an estimate of Eu²⁺'s light (r2SCAN+U ΔSCF and a learned potential's force constants, scaled to measurement) gives BaCaSiS4 in Pnma an estimated Eu²⁺ 5d–4f emission energy of 2.32 eV.